Computed values

formula; symmetry; theory; result
AgCuBeI4; I-4; DFT (r2SCAN); "volume of the unit cell (14 atoms) 441.3 Å³; volume per atom 31.52 Å³"
AuPS2; Cm; PET-MAD-S 1.6+D3(BJ) (machine-learned potential); "volume of the unit cell 174.2 Å³; number of atoms in the cell 8"
InGa2YN4; P-42m; DFT-PBE; "volume of the unit cell 115.9 Å³; number of atoms in the cell 8; volume per atom 14.49 Å³"
SrNiCu; P-3m1; DFT-PBEsol; volume of the unit cell (6 atoms) 135.0 Å³
VSn2S4Se2; P-3m1; rev-vdW-DF2; "volume of the unit cell 199.3 Å³; number of atoms in the cell 9"
CuV2O6 (copper metavanadate); P-1; DFT (r2SCAN); "volume of the unit cell 110.3 Å³; number of atoms in the cell 9"
Al2Ga4P3As3; P1; GFN1-xTB (tight binding); "volume of the unit cell 270.6 Å³; number of formula units Z 1"
Au5Ag4Ge; P4/mmm; PET-OMat-S (machine-learned potential); "volume of the unit cell (Z = 1) 179.7 Å³; volume per atom 17.97 Å³"
AuCu5Sn2; I4/mmm; r2SCAN+SOC; volume of the unit cell (Z = 2) 238.8 Å³
Ba2Ag5Al5; Amm2; DFT (r2SCAN); "volume of the unit cell (Z = 2) 530.9 Å³; volume per atom 22.12 Å³"
Cd2Hg3Se2S3; Cm; Stillinger-Weber (force field); "volume of the unit cell 522.8 Å³; number of formula units Z 2"
LiAgPbSiS4; I-4; HSE06+D3; volume of the unit cell (Z = 2) 317.6 Å³
BaZn2Sb2; I4/mmm; DFT (r2SCAN); "volume of the unit cell (10 atoms) 277.2 Å³; volume per atom 27.72 Å³"
Al2MoO5; Pnnm; DFT (r2SCAN); "volume of the unit cell 376.3 Å³; number of formula units Z 4"
RbLaO2; R-3m; DFT (r2SCAN); volume of the unit cell (hexagonal axes, 12 atoms) 237.2 Å³
CsBr; P63/mmc; hybrid DFT (HSE06); volume of the unit cell (4 atoms) 197.1 Å³
Rb2PbHfSe4; P2/m; SCAN+rVV10; "volume of the unit cell (8 atoms) 238.8 Å³; volume per atom 29.85 Å³"
UNi3; P63/mmc; DFT (r2SCAN); volume of the unit cell (Z = 2) 111.4 Å³
CoPt; Pm-3m; DFT-PBE; "volume of the unit cell 27.60 Å³; number of formula units Z 1"
GeSnO4; C2; SevenNet-l3i5 (machine-learned potential); "volume of the unit cell 505.0 Å³; number of formula units Z 4"
SrHfFe2Ga10; Pmmm; DFT-PBE; "volume of the unit cell (14 atoms) 247.5 Å³; volume per atom 17.68 Å³"
LaScZn2; P4/mmm; BEEF-vdW; volume of the unit cell (4 atoms) 90.96 Å³
Pt5PdGe2Si; Amm2; DFT (r2SCAN); "volume of the unit cell 270.9 Å³; number of formula units Z 2; volume per atom 15.05 Å³"
CaAlSiN3 (CASN); P21; DFT (r2SCAN); volume of the unit cell (Z = 2) 140.2 Å³